Simulation summary

K4MnMo4O15 in #147; r2SCAN+U; shear modulus: 18.8 GPa; Young's modulus: 49.0 GPa; Poisson ratio: 0.30; density: 3.64 g/cm³; hydrostatic bulk modulus: 39.8 GPa; universal anisotropy index: 0.32
InGeSe in #166, 600 K; r2SCAN+rVV10; median speed (heat carriers along the best direction): 1.5 km/s; median lifetime (heat carriers along the best direction): 22 ps
Ca2MnAs2 in Ibam; r²SCAN; mean field temperature: 905 K; Curie Weiss temperature: -969 K; magnon bandwidth: 98 meV; fastest magnon speed: 45 km/s
film of bcc Li (110) on cubic Nb3Ge (110); r2SCAN+rVV10; work of separation: 1.98 J/m²; shortest distance across: 2.52 Å; contact potential: -1.09 eV
CaLaLiS3 in #12; HSE06; calculated band gap: 2.44 eV
Mg2ZrNi9 in #166; r²SCAN; states at the Fermi level per eV per atom of its element (Zr 4d): 0.63; states at the Fermi level per eV per atom of its element (Ni 3d): 0.77
Ag2Sc2ZrS6 in #162; r²SCAN; isochoric specific heat at 298 K: 0.428 J/(g K)
MgHgTe2 in I-42d, at 300 K; r2SCAN+rVV10; median free path (heat carriers): 27 nm; median speed (heat carriers): 1.5 km/s; median lifetime (heat carriers): 24 ps
CsRb2BiO4 in I-42m; HSE06; volume: 25.4 Å³/atom
La8As4PSe3 in #166; r2SCAN+rVV10; mean Bader basin volume (La): 23.0 Å³; mean Bader basin volume (As): 34.9 Å³; mean Bader basin volume (P): 33.9 Å³; mean Bader basin volume (Se): 33.7 Å³
AgAlTeSe in #9, electrons; r2SCAN + spin-orbit coupling; highest power factor over relaxation time (300 K): 1.5 ×10¹⁰ W/(m K² s); highest power factor over relaxation time (600 K): 4.2 ×10¹⁰ W/(m K² s); highest power factor over relaxation time (900 K): 7.7 ×10¹⁰ W/(m K² s)
C10H11Cl2NO2 in #7; HSE06; calculated least direct gap: 3.37 eV; calculated band gap with spin-orbit coupling: 3.37 eV
Mg4TeSe2S in P-4m2; r2SCAN+rVV10; electrons per atom (filled shells, S 3p): 5.4; band centre from the valence band top (filled shells, S 3p): -2.54 eV
Li2Ge4O9 in #29; r²SCAN; hole mass (along b): 1.8 m_e; hole mass (along c): 4.2 m_e; hole mass (along a): 9.1 m_e
Fe2MoAl in #225; r²SCAN; largest atomic moment: 2.23 μB; magnetisation: 0.00 T; size of the spin polarisation at Fermi level: 0.00 %; lead of parallel spins over the best other order: -260 meV per magnetic atom
IrAgBi6 in #12; r2SCAN+rVV10; mean Bader charge (Ir): -0.84 e; mean Bader charge (Ag): -0.22 e; mean Bader charge (Bi): 0.18 e